DFT results

Q: What does HSE06+BSE give for Mg5ZnO6 [P-6m2] (+2% biaxial strain in the (11-20) plane)?
A: The E_b (lowest direct exciton) is 0.776 eV, the optical gap (lowest bright exciton) is 3.624 eV and the BSE refractive index at 589 nm is 1.787.

Task: estimate the r²SCAN's harmonic phonons result for wurtzite-derived Mg2PN3.
Answer: fixed-lattice zero-point renormalisation (ZPR) of the bandgap using r2SCAN phonons -410 meV and ΔE_g(300 K) at fixed lattice parameters with r2SCAN phonons -491 meV

Task: estimate the PBEsol result for Pb3SnS4 [P4/mmm] (P4/mmm order).
Answer: calculated bandgap 0.00 eV

Q: What does r2SCAN give for the (102) facet of BeGaAlTe4 [I-4]?
A: The specific surface energy is 0.44 J m-2.

Q: What does r2SCAN give for MgGe2Se3 [Immm]?
A: The V_zz(Mg) is 0.37 ×10²¹ V/m², the Mg quadrupolar asymmetry parameter η_Q is 0.23, the magnitude of the Mg quadrupole coupling constant is 1.76 MHz, the highest NQR transition frequency for Mg is 0.522 MHz, the V_zz(Ge) is -2.57 ×10²¹ V/m² and the Ge quadrupolar asymmetry parameter η_Q is 0.15.

Q: What does r2SCAN give for zincblende GeSi?
A: The average linear CTE at 1000 K is 5.7 ppm/°C and the average linear CTE at 1300 K is 5.7 ppm/°C.

Task: estimate the r²SCAN+rVV10 result for the (331) facet of Ga4Bi3As [P-43m].
Answer: specific surface energy 0.64 J m-2

Q: What does HSE06 give for GdVO4 [I41/a]?
A: The optical dielectric constant is 4.40, the RI is 2.10, the optical anisotropy Δn is 0.080, the normal-incidence reflectance below the band gap is 0.126 and the α_el is 9.27 Å³ per formula unit.

Q: What does r²SCAN with HSE06 band edges give for a N_{O} center in BiTa7O19 [P-6c2] (site 12l at 0.1 0.38 0.06) (remark: further charges may be stable)?
A: The zero-phonon line for electron capture in charge state 0 is 2.98 eV, the lattice reorganization energy λ (e⁻ capture, initial q = 0) is 1.13 eV, the average vibrational quantum for electron capture by a centre of charge 0 is 55 meV, the Huang–Rhys factor S (lower bound, electron capture, q = 0) is 20.6, the classical ΔE_b for nonradiative electron capture at charge 0 is 0.76 eV and the emission peak energy for radiative electron capture in charge state 0 is 1.85 eV.

Q: What does PBEsol give for Ga4As2PBi [P-42m]?
A: The average volume per atom is 24.1 Å³/atom.

Task: estimate the r2SCAN result for the (11-1) facet of CaCu2GaF8 [C2/m] (top layer a half-occupied layer of Ca, then F).
Answer: vacuum work function 5.14 eV

Q: What does r2SCAN give for GeTa2O6 [Cc]?
A: The electron occupation of the 2p subshell per oxygen atom is 4.9 and the band center ε_2p − E_VBM of occupied O states is -3.68 eV.

Q: What does r²SCAN with HSE06 band edges give for a-SiO2 covered by CoZr (remark: a learned potential made the glass; doubtful)?
A: The hole injection barrier is 5.808 eV.

Q: What does r2SCAN give for Ni2Pd6Zn [Fmmm]?
A: The average volume per atom is 13.8 Å³/atom.

Q: What does r2SCAN give for ZrPdCuAl [F-43m]?
A: The volume-normalized absorption cross section of a small nanosphere in water (400–700 nm) is 16 μm²/μm³ and the volume-normalized absorption cross section of a small nanosphere in water (700–1350 nm) is 5.5 μm²/μm³.

Task: estimate the r²SCAN + spin-orbit coupling result for CrCo2Ni6 [Fmmm].
Answer: spin part of the magnetisation 0.46 T